DFT results

| Compound | Symmetry | Method | Result | observed |
|---|---|---|---|---|
| trigonal silicon telluride | P3̄1m | the Boltzmann equation for a metal (on r2SCAN's electron-phonon coupling, with PBEsol's spin-orbit correction) | mean free path of electrons at 300 K in r2SCAN, with any correction for spin-orbit coupling 5.8 nm; phonon-limited resistivity at 300 K in r2SCAN, with any correction for spin-orbit coupling 152.61 μΩ cm; resistivity at 300 K of a square wire 8 nm wide in r2SCAN, with any correction for spin-orbit coupling 169.9 μΩ cm; Drude lifetime of the electrons at 300 K in r2SCAN, with any correction for spin-orbit coupling 6.4 fs; ratio of the highest to the lowest resistivity by direction in r2SCAN, with any correction for spin-orbit coupling 3.25; phonon-limited resistivity at 300 K along the best direction in r2SCAN, with any correction for spin-orbit coupling 117.39 μΩ cm | - |
| trigonal ditantalum nitride | P3̄1m | the Boltzmann equation for a metal (on r2SCAN's electron-phonon coupling, with PBEsol's spin-orbit correction) | mean free path of electrons at 300 K in r2SCAN, with any correction for spin-orbit coupling 5.4 nm; phonon-limited resistivity at 300 K 32.83 μΩ cm; resistivity at 300 K of a square wire 8 nm wide in r2SCAN, with any correction for spin-orbit coupling 29.3 μΩ cm; Drude lifetime of the electrons at 300 K in r2SCAN, with any correction for spin-orbit coupling 9.9 fs; ratio of the highest to the lowest resistivity by direction in r2SCAN, with any correction for spin-orbit coupling 2.26; phonon-limited resistivity at 300 K along the best direction in r2SCAN, with any correction for spin-orbit coupling 20.62 μΩ cm | Ta2N (hexagonal): resistivity 263 μΩ cm |